When trigonal GdI2 (P-3m1, No. 164) is calculated with r2SCAN+rVV10, the volume of the conventional unit cell is 111.0 Å³ and the number of formula units Z is 1. We ran DFT-r2SCAN on monoclinic GaAlSSe2 (Cc, No. 9) and found that its cell volume V is 485.0 Å³, its number of formula units Z is 4 and its volume per atom is 24.25 Å³. We ran r2SCAN+rVV10 on tetragonal Ba4Mn2Ti3As2O9 (I4mm, No. 107) and found that its conventional cell volume is 630.0 Å³ and its number of formula units Z is 2. When CaSiAs2 (I-42d) is calculated with PET-MAD-S 1.6+D3(BJ) (machine-learned potential), the volume of the conventional unit cell is 376.7 Å³ and the number of atoms in the cell is 16. When monoclinic YTl2BiSe3S (Pm, No. 6) is calculated with DFT-r2SCAN, the conventional cell volume is 232.1 Å³, the number of formula units Z is 1 and the volume per atom is 29.01 Å³. When tetragonal Ti2ZrAl5 (I4/mmm, No. 139) is calculated with PET-OMAD-S (machine-learned potential), the unit cell volume (Z = 2) is 262.0 Å³. We ran DFT-r2SCAN on tetragonal ScPt2B2C (I4/mmm, No. 139) and found that its unit cell volume (12 atoms) is 148.6 Å³. When K2Cr4O13 (C2) is calculated with DFT-r2SCAN, the unit cell volume is 668.8 Å³, the number of formula units Z is 2 and the volume per atom is 17.60 Å³. We ran Stillinger-Weber (force field) on tetragonal Hg2SSe (P-4m2, No. 115) and found that its unit cell volume is 212.6 Å³ and its number of atoms in the cell is 8. We ran DFT-r2SCAN on orthorhombic AgAuZn (Imm2, No. 44) and found that its conventional cell volume is 97.26 Å³ and its number of formula units Z is 2. When orthorhombic RbGdMnTe3 (Cmcm, No. 63) is calculated with r2SCAN+rVV10, the cell volume V (Z = 4) is 832.8 Å³. We ran DFT-PBE on NbZrWN3 (I4mm) and found that its volume of the conventional unit cell is 132.9 Å³ and its number of atoms in the cell is 12.